tetragonal LuMg2 [I4/mmm]; r2SCAN; total magnetic moment per formula unit: 0.00 μB